Simulation summary

CoWB metallic glass (atomic ratio Co:W:B = 56:13:31) / r²SCAN (remark: a learned potential made the glass) / vibrational entropy (300 K) 2.79 k_B per atom / ZPVE 56.2 meV atom⁻¹